Task: estimate the DFT (r2SCAN) result for Ni5InP in #123.
Answer: density of states N(E) averaged over approximately EF ± 0.2 eV 0.218 states/eV per atom, polycrystalline shear modulus in the Voigt-Reuss-Hill approximation 81.95 GPa, Hill-averaged Young's modulus 214.8 GPa, stiffness matrix element C11 278.3 GPa, stiffness matrix element C12 163.9 GPa and stiffness matrix element C13 130.0 GPa

Task: estimate the AM05 result for Nb2Co3Cu in #166.
Answer: density of states N(E) averaged over approximately EF ± 0.2 eV 1.394 states/eV per atom

Task: estimate the optB88-vdW result for Hf2AlC in #160.
Answer: density of states N(E) averaged over approximately EF ± 0.2 eV 0.299 states/eV per atom and average vF 5.219 10⁵ m/s

Q: What does DFT-LDA give for Nb5Cr in #65 (-3.6% biaxial strain in the (010) plane) (remark: doubtful: the average over energy may be far from the value at the Fermi level itself, and can even change the other way)?
A: The density of states N(E) averaged over approximately EF ± 0.2 eV is 1.248 states/eV per atom.

Q: What does LAK give for Ti2OF5 in Imm2?
A: The density of states N(E) averaged over approximately EF ± 0.2 eV is 0.369 states/eV per atom, the spin polarization ratio near the Fermi energy is 99.60 % and the maximum local spin moment is 0.491 μB.

Q: What does PBEsol+SOC give for MgNbCu2 in #225?
A: The density of states N(E) averaged over approximately EF ± 0.2 eV is 0.556 states/eV per atom.

Q: What does r²SCAN+D3(BJ)-ATM give for MoReS3Te in #156?
A: The density of states N(E) averaged over approximately EF ± 0.2 eV is 0.402 states/eV per atom.

Q: What does r²SCAN+SOC give for Ga2Al2NAs3 in #8?
A: The density of states N(E) averaged over approximately EF ± 0.2 eV is 0.012 states/eV per atom.

Q: What does DFT-LDA give for ZrPtGe4 in #10?
A: The density of states N(E) averaged over approximately EF ± 0.2 eV is 0.531 states/eV per atom.

Task: estimate the LDA (VWN) result for Ag3CuAl2 in #156.
Answer: density of states N(E) averaged over approximately EF ± 0.2 eV 0.282 states/eV per atom

Task: estimate the DFT (PBEsol) result for Cd3S2Se in #71 (at 1 GPa).
Answer: density of states N(E) averaged over approximately EF ± 0.2 eV 0.171 states/eV per atom

Q: What does hybrid DFT (HSE06) give for a (10-10) thin film of CaAg2In (about 8 Å thick (on the ordered crystal's own axes), with Zn for the outermost Ag) (remark: doubtful)?
A: The density of states N(E) averaged over approximately EF ± 0.2 eV is 0.346 states/eV per atom.

Task: estimate the hybrid DFT (HSE06) result for Ag5F6(010) in #12 (4.9 Å film).
Answer: density of states N(E) averaged over approximately EF ± 0.2 eV 0.500 states/eV per atom

Task: estimate the DFT (r2SCAN) result for SrAuZnAs2 in I-4m2.
Answer: density of states N(E) averaged over approximately EF ± 0.2 eV 0.338 states/eV per atom

Task: estimate the HISS result for YNiLi in Pmma (on the lattice of YNiCu).
Answer: density of states N(E) averaged over approximately EF ± 0.2 eV 0.436 states/eV per atom

Q: What does r²SCAN+SOC give for HfZrCuZn in #99?
A: The density of states N(E) averaged over approximately EF ± 0.2 eV is 0.965 states/eV per atom and the average vF is 2.311 10⁵ m/s.

Task: estimate the rev-vdW-DF2 result for Ba2RuAlO6 in Fm-3m (remark: not the ground state).
Answer: density of states N(E) averaged over approximately EF ± 0.2 eV 0.246 states/eV per atom, spin polarization ratio near the Fermi energy 45.40 % and maximum local spin moment 1.711 μB

Task: estimate the r²SCAN-L result for Pt2Cu3Al5 in #123 (+3.6% uniaxial strain along [110], other dimensions held).
Answer: density of states N(E) averaged over approximately EF ± 0.2 eV 0.280 states/eV per atom

Task: estimate the BLYP result for Pt (-2.4% uniaxial strain along [001]).
Answer: density of states N(E) averaged over approximately EF ± 0.2 eV 2.032 states/eV per atom, average vF 3.736 10⁵ m/s, strain energy 2.144 meV/atom and axial stress under uniaxial loading (tensile positive) -1.761 GPa

Task: estimate the DFT (r2SCAN) result for AuSi in #71.
Answer: density of states N(E) averaged over approximately EF ± 0.2 eV 0.223 states/eV per atom and average vF 7.430 10⁵ m/s

Q: What does HSEsol give for NiAuAg2 in #160?
A: The density of states N(E) averaged over approximately EF ± 0.2 eV is 0.269 states/eV per atom, the spin polarization ratio near the Fermi energy is -12.73 % and the maximum local spin moment is 1.141 μB.

Task: estimate the HISS+SOC result for MgY2Au in #123.
Answer: density of states N(E) averaged over approximately EF ± 0.2 eV 0.528 states/eV per atom and average vF 5.634 10⁵ m/s

Q: What does DFT (r2SCAN) give for Ca3Pt4Si2(010) in #12 (4.2 Å film)?
A: The density of states N(E) averaged over approximately EF ± 0.2 eV is 0.433 states/eV per atom.

Task: estimate the optB88-vdW result for CaInN in P4/nmm.
Answer: density of states N(E) averaged over approximately EF ± 0.2 eV 0.127 states/eV per atom

Q: What does DFT-LDA give for a sheet of Mn2SSe2 (two layers, parallel, Se over Se)?
A: The density of states N(E) averaged over approximately EF ± 0.2 eV is 0.818 states/eV per atom, the spin polarization ratio near the Fermi energy is 21.70 %, the maximum local spin moment is 3.041 μB and the bilayer E_bind per unit area is 0.178 J m⁻².

Task: estimate the DFT-LDA result for TiPtS2Se2 in #164.
Answer: density of states N(E) averaged over approximately EF ± 0.2 eV 0.387 states/eV per atom

Q: What does vdW-DF-cx give for LuBiO2(11-20) in #166 (3.4 Å film)?
A: The density of states N(E) averaged over approximately EF ± 0.2 eV is 0.332 states/eV per atom.

Q: What does DFT (PBEsol) give for Ca2Au4GaGe3 in #115 (at 8 GPa) (remark: doubtful: the average over energy may be far from the value at the Fermi level itself, and can even change the other way)?
A: The density of states N(E) averaged over approximately EF ± 0.2 eV is 0.364 states/eV per atom.

Q: What does r²SCAN+SOC give for Ti2VGeSi5 in C2?
A: The density of states N(E) averaged over approximately EF ± 0.2 eV is 0.325 states/eV per atom.

Q: What does DFT (PBEsol) give for Hf2TiN2 in #166 (+2.25% shear strain between [0001] and [1-100]) (remark: doubtful: the average over energy may be far from the value at the Fermi level itself, and can even change the other way)?
A: The density of states N(E) averaged over approximately EF ± 0.2 eV is 0.514 states/eV per atom.

Q: What does DFT (r2SCAN) give for a (0001) thin film of Ag4Cu (about 11 Å thick ({111} on the underlying cubic axes), with Li for the outermost Ag)?
A: The density of states N(E) averaged over approximately EF ± 0.2 eV is 0.353 states/eV per atom.

Q: What does PBEsol+SOC give for LuScSb in I4/mmm?
A: The density of states N(E) averaged over approximately EF ± 0.2 eV is 1.244 states/eV per atom.